Computed values

[DFT (r2SCAN)] Ti5Nb5Mo2 (C2/m): avg. Bader charge (Ti) = 0.86 e, avg. Bader charge (Nb) = -0.49 e, avg. Bader charge (Mo) = -0.91 e
[DFT (r2SCAN)] LaGaSi (P3m1): avg. Bader charge (La) = 1.39 e, avg. Bader charge (Ga) = -0.50 e, avg. Bader charge (Si) = -0.88 e